First-principles data

Ba₅In₄Ga (P4/mmm)
functional: r²SCAN
density of electronic states at εF: 0.071 per eV per atom

(010) Na₅VO₅ surface (Pbcm), O-terminated, with O and 3 Na beneath, from the bulk band edges
functional: HSE06
surface electron affinity (EA): 1.60 eV

Nb₂GeO₆ (C2/c), in the Nb₂SnO₆ lattice
functional: r²SCAN
mean nearest-neighbour (NN) spacing: 1.888 Å
average of the 4 shortest interatomic distances from the Ge site: 2.130 Å

Mo2O3 (Pbcn), double counting: following, bands: r2scan, kelvin: 600
functional: r²SCAN+DMFT at 600 K with no U on the anions
smaller of the magnetic-ion shares of the valence and conduction band edge states in DMFT, taken as 0 when no gap exists or a wide band sets it: 0.00 %

ScInSe₂ (R3m), Se self-interstitial, optimal growth conditions for forming the defect
functional: r²SCAN+rVV10 with HSE06 band edges
remark: further charges may be stable
defect formation energy E^f for a mid-gap Fermi level: 1.40 eV

Mn₃PtN (P4̄m2)
functional: r²SCAN
lattice parameter a: 3.992 Å
lattice parameter c: 3.927 Å

BaRhGa (P2₁3)
functional: r²SCAN
Drude plasma frequency: 1.95 eV
square root of the mean-square Fermi velocity: 2.54 ×10⁵ m/s
figure of merit ρ0λ: 35.7 ×10⁻¹⁶ Ω m²

CrFe₄Co (P4/mmm)
functional: r²SCAN
wavelength at the reflectance minimum: 520 nm
R at the reflectance dip: 53 %

Sc₂SSe₂ (Immm), +3% (001) biaxial strain
functional: r²SCAN0
computed electronic band gap: 2.47 eV

Rb₃NpS₄ (P2/c)
functional: r²SCAN+rVV10
E_form: -1.53 eV atom⁻¹

Sr₂Ca₂MnFe₃O₁₂ (Pm)
functional: r²SCAN+U
largest site-resolved magnetic moment: 3.51 μ_B
magnetic polarization J: 0.79 T
absolute spin polarisation at the Fermi level: 100 %
magnetic energy difference ΔE = E_other − EFM (lowest-energy other order): 25 meV per magnetic atom

RbLi₂H₃ (Immm)
functional: AFQMC
cohesive energy Ec: 2.239 eV atom⁻¹

FeNi₉Si₂ (P4/mmm)
functional: r²SCAN
unscreened free-carrier plasma energy ħω_p: 2.74 eV
minimum principal-axis bare plasma energy ħω_p,min: 2.33 eV
first (lowest) plasmon energy: 19.23 eV
plasmonic FOM (−Re ε/Im ε) at 633 nm: 0.45
absorptance averaged over the solar spectrum in the opaque limit: 32 %
light transmittance τv of a 10 nm layer: 17 %

MnIr₅ (Amm2)
functional: r²SCAN
elastic constant C44: 173 GPa
elastic constant C55: 87.4 GPa
elastic constant C66: 112 GPa

Sn3Ge5 (Cm)
functional: PBEsol
remark: without LO-TO splitting
ω_max(Γ): 256 cm^-1

Mn₃OF₅ (C2/m), double counting: fixed, bands: pbesol, kelvin: 600
functional: PBEsol+DMFT at 600 K with a fixed double counting
smaller of the magnetic-ion shares of the valence and conduction band edge states in DMFT, taken as 0 when no gap exists or a wide band sets it: 34 %

GeSiAsP (P3m1)
functional: r²SCAN+rVV10
Vzz(Ge): -3.62 ×10²¹ V/m²
asymmetry parameter η of the Ge EFG tensor: 0.00
Ge quadrupolar coupling constant CQ (absolute value): 17.2 MHz
Ge NQR frequency ν_NQR (highest line): 2.86 MHz
Vzz(Si): -1.22 ×10²¹ V/m²
asymmetry parameter η of the Si EFG tensor: 0.00

SnPt₄S₃Se₇ (P3m1)
functional: LDA
remark: doubtful: it relaxed to a cell whose proportions differ from the given one's by over 8%
E_form: -0.38 eV atom⁻¹

D022 TaAl₃ (I4/mmm)
functional: PET-OMAD-S (machine-learned potential)
remark: without LO-TO splitting
ω_max(Γ): 339 cm^-1

Ca2MgPd4Si3 (P-4m2)
functional: r²SCAN
R at λ = 450 nm: 47 %
R at λ = 550 nm: 66 %
R at λ = 633 nm: 66 %
R at λ = 650 nm: 66 %

TlF, (010)-oriented film, about 9 Å thick, with indium in place of the outermost thallium
functional: LDA
electron affinity (EA): 3.53 eV

TiFeN (P4/nmm)
functional: r²SCAN
single-crystal elastic constant C13: 115.6 GPa
single-crystal elastic constant C33: 372.9 GPa
single-crystal elastic constant C44: 134.9 GPa
largest single-site spin moment (m_max): 2.757 μ_B
νH: 0.223
aggregate compressional wave velocity VP: 8.004 km/s

rock salt-structured TaN(001)–Pb(001) interface
functional: r²SCAN+rVV10
Young contact angle θY: 0 degrees
interfacial separation: 2.68 Å

RbLiCdSe₂ (I4̄m2)
functional: r²SCAN+rVV10 shifted to the HSE06 gap
long-wavelength refractive index: 2.21
optical permittivity ε_opt: 4.87
real refractive index (589 nm): 2.35
long-wavelength Δn: 0.006
Δn at 589 nm: 0.008
direct absorption edge (α = 1 μm⁻¹): 2.57 eV